crystal & space group & method & result \\
\hline
SnKCsSe₂S & C2/m, monoclinic & r²SCAN+rVV10 & field gradient Vzz (Cs) 5.17 ×10²¹ V/m²; field gradient's asymmetry (Cs) 0.23; quadrupole coupling size (Cs) 0.429 MHz; highest NQR line (Cs) 0.091 MHz; field gradient Vzz (K) -0.39 ×10²¹ V/m²; field gradient's asymmetry (K) 0.38 \\
AlCdNaF₆ & Pnma, orthorhombic & r2SCAN & field gradient Vzz (Na) 0.61 ×10²¹ V/m²; field gradient's asymmetry (Na) 0.57; quadrupole coupling size (Na) 1.53 MHz; highest NQR line (Na) 0.806 MHz; field gradient Vzz (Cd) 3.55 ×10²¹ V/m²; field gradient's asymmetry (Cd) 0.93 \\
Mn₄Cr₃V & Pmmm, orthorhombic & r2SCAN & field gradient Vzz (V) -1.79 ×10²¹ V/m²; field gradient's asymmetry (V) 0.00; quadrupole coupling size (V) 2.25 MHz; highest NQR line (V) 0.482 MHz \\
Y₅GeSe₄ & I4/m, tetragonal & r2SCAN & field gradient Vzz (Ge) 3.17 ×10²¹ V/m²; field gradient's asymmetry (Ge) 0.00; quadrupole coupling size (Ge) 15.0 MHz; highest NQR line (Ge) 2.51 MHz; field gradient Vzz (Se) 1.62 ×10²¹ V/m²; field gradient's asymmetry (Se) 0.43 \\
C7H7KO6S & P-1 & r²SCAN+rVV10 & field gradient Vzz (K) 1.49 ×10²¹ V/m²; field gradient's asymmetry (K) 0.18; quadrupole coupling size (K) 2.18 MHz; highest NQR line (K) 1.10 MHz; field gradient Vzz (S) -1.26 ×10²¹ V/m²; field gradient's asymmetry (S) 0.96 \\
Ru₇Zr₄Ge₆ & Im3̄m, cubic & r2SCAN & field gradient Vzz (Zr) 14.8 ×10²¹ V/m²; field gradient's asymmetry (Zr) 0.00; quadrupole coupling size (Zr) 63.1 MHz; highest NQR line (Zr) 18.9 MHz; field gradient Vzz (Ge) -1.40 ×10²¹ V/m²; field gradient's asymmetry (Ge) 0.00 \\
Ga₃Mn₄Ti₂C₃ & C2/c, monoclinic & r2SCAN & field gradient Vzz (Ti) 0.80 ×10²¹ V/m²; field gradient's asymmetry (Ti) 0.79; quadrupole coupling size (Ti) 4.81 MHz; highest NQR line (Ti) 0.961 MHz \\
PdIrCa₄ & C2/c, monoclinic & r2SCAN & field gradient Vzz (Pd) 4.20 ×10²¹ V/m²; field gradient's asymmetry (Pd) 0.74; quadrupole coupling size (Pd) 67.0 MHz; highest NQR line (Pd) 18.5 MHz \\
Bi₂Cs₃Br₉ & P3̄m1, trigonal & r²SCAN+rVV10 & field gradient Vzz (Bi) -2.77 ×10²¹ V/m²; field gradient's asymmetry (Bi) 0.00; quadrupole coupling size (Bi) 28.3 MHz; highest NQR line (Bi) 4.71 MHz \\
C8H12Cl6CuN4S2 & P-1 & r²SCAN+rVV10 & field gradient Vzz (Cu) -12.3 ×10²¹ V/m²; field gradient's asymmetry (Cu) 0.13; quadrupole coupling size (Cu) 65.2 MHz; highest NQR line (Cu) 32.7 MHz \\
YP₃O₉ & C222₁, orthorhombic & r2SCAN & field gradient Vzz (Y) -6.65 ×10²¹ V/m²; field gradient's asymmetry (Y) 0.73 \\
Bi₂Au₃RbCs₂ & R3̄m, rhombohedral & r²SCAN+rVV10 & field gradient Vzz (Cs) 6.02 ×10²¹ V/m²; field gradient's asymmetry (Cs) 0.00; quadrupole coupling size (Cs) 0.499 MHz; highest NQR line (Cs) 0.107 MHz; field gradient Vzz (Rb) -2.02 ×10²¹ V/m²; field gradient's asymmetry (Rb) 0.00 \\
Sc2ZnSi2 & P4/mbm & r2SCAN & field gradient Vzz (Sc) -2.09 ×10²¹ V/m²; field gradient's asymmetry (Sc) 0.97; quadrupole coupling size (Sc) 11.1 MHz; highest NQR line (Sc) 2.14 MHz; field gradient Vzz (Zn) -0.90 ×10²¹ V/m²; field gradient's asymmetry (Zn) 0.00 \\
MnZn₂AgSe₄ & I4̄2m, tetragonal & r2SCAN & field gradient Vzz (Ag) -0.46 ×10²¹ V/m²; field gradient's asymmetry (Ag) 0.00; field gradient Vzz (Zn) 0.20 ×10²¹ V/m²; field gradient's asymmetry (Zn) 0.00; quadrupole coupling size (Zn) 0.604 MHz; highest NQR line (Zn) 0.181 MHz \\
GdKFr₂F₆ & P1̄, triclinic & r2SCAN & field gradient Vzz (Gd) 0.12 ×10²¹ V/m²; field gradient's asymmetry (Gd) 0.22; quadrupole coupling size (Gd) 3.69 MHz; highest NQR line (Gd) 1.86 MHz \\
AlZn₃Mg₄Sr₂ & P4̄m2, tetragonal & r2SCAN & field gradient Vzz (Sr) 1.44 ×10²¹ V/m²; field gradient's asymmetry (Sr) 0.20; quadrupole coupling size (Sr) 10.6 MHz; highest NQR line (Sr) 1.76 MHz; field gradient Vzz (Al) -1.78 ×10²¹ V/m²; field gradient's asymmetry (Al) 0.00 \\